Computed values

formula & space group & theory & remark & surface energy per unit area [J/m2] \\
\hline
cubic CdGa5O8(100) slab & F-43m, #216 & r²SCAN & perhaps lowered by a distortion & 0.47 \\